{"compound": "LiSr2AgO4 (lithium strontium silver oxide)", "space_group": "P4/mmm, No. 123", "method": "SevenNet-l3i5 (machine-learned potential)", "conventional cell volume [Å³]": 115.2, "number of atoms in the cell": 8}
{"compound": "WNF", "space_group": "P4/nmm, No. 129", "method": "DFT (r2SCAN)", "conventional cell volume (6 atoms) [Å³]": 70.74}
{"compound": "RbNi2As2 (rubidium nickel arsenide)", "space_group": "I4/mmm, No. 139", "method": "SevenNet-0 (machine-learned potential)", "remark": "doubtful: it relaxed to a cell whose proportions differ from the given one's by over 8%", "conventional cell volume [Å³]": 208.6, "number of formula units Z": 2, "volume per atom [Å³]": 20.86}
{"compound": "Y-Lu-Sn compound YLuSn", "space_group": "P4/nmm, No. 129", "method": "DFT (r2SCAN)", "conventional cell volume (6 atoms) [Å³]": 168.3}
{"compound": "WO2F2", "space_group": "Cmcm, No. 63", "method": "r²SCAN+rVV10", "conventional cell volume (20 atoms) [Å³]": 248.8, "volume per atom [Å³]": 12.44}
{"compound": "ordered Cs1.5K1.5P", "space_group": "R-3m, No. 166", "method": "SG4", "conventional cell volume (hexagonal axes, 24 atoms) [Å³]": 1162}
{"compound": "Ni3RuSb3", "space_group": "C2/m", "method": "r²SCAN+rVV10", "conventional cell volume [Å³]": 451.9, "number of formula units Z": 4, "volume per atom [Å³]": 16.14}
{"compound": "UAl3", "space_group": "Pm-3m", "method": "DFT (r2SCAN)", "conventional cell volume [Å³]": 78.48, "number of formula units Z": 1}